DFT (r2SCAN) gives GaZnZr (P6_3/mmc) a convex hull distance ΔE_hull of 0.0 meV per atom, a cohesive energy of the solid of 3.89 eV/atom, a D(EF) of 0.34 per eV per atom, an unrenormalized Sommerfeld coefficient γ0 of 2.43 mJ/(mol K²) and a crystal density of 7.34 g/cm³.
DFT (r2SCAN) predicts that CoLa5 (C2/m) has a convex hull distance ΔE_hull of 92 meV per atom, a cohesive energy of the solid of 4.01 eV/atom, a D(EF) of 1.01 per eV per atom, an unrenormalized Sommerfeld coefficient γ0 of 14.28 mJ/(mol K²) and a crystal density of 6.38 g/cm³.
DFT (r2SCAN) predicts that Ba6NiCu (P-31c) has a convex hull distance ΔE_hull of 49 meV per atom, a cohesive energy of the solid of 2.56 eV/atom, a D(EF) of 0.69 per eV per atom, an unrenormalized Sommerfeld coefficient γ0 of 12.96 mJ/(mol K²) and a crystal density of 3.90 g/cm³.
DFT (r2SCAN) gives RhPd6Pt12 (R-3) a convex hull distance ΔE_hull of 14 meV per atom, a cohesive energy of the solid of 5.19 eV/atom, a D(EF) of 1.38 per eV per atom, an unrenormalized Sommerfeld coefficient γ0 of 61.6 mJ/(mol K²), a crystal density of 17.81 g/cm³ and an energy of formation including the spin-orbit interaction of -0.025 eV/atom.